r2SCAN meta-GGA run on orthorhombic Ga2PtY (space group Cmcm) finished: E_hull = 0.0 meV per atom, cohesive energy = 4.89 eV atom⁻¹, DOS at EF = 0.35 per eV per atom, Sommerfeld constant without mass enhancement = 3.28 mJ/(mol K²), crystal density = 9.60 g/cc, energy of formation including the spin-orbit interaction = -1.008 eV atom⁻¹